First-principles data

RbTbSe2 in R-3m by r2SCAN and r2SCAN+rVV10 -> static permittivity 11.4
BaSrLuAsO6 in F-43m by DFT (PBEsol) -> static permittivity 25.7
Ge3As2P in C2/m by r2SCAN and r2SCAN+rVV10 -> static permittivity 13.2
CsZnAgSe2 in Cmme by N12 -> static permittivity 11.1
Au7P10I in P-31m by r2SCAN meta-GGA -> static permittivity 17.3
HgBe5S3Se3 in P3m1 by DFT (PBEsol) -> static permittivity 9.9
MgZn5Se6 in Pmm2 by DFT (PBEsol) -> static permittivity 9.8
SrRhTeO6 in P-31c by r2SCAN and HSE06 -> static permittivity 10.0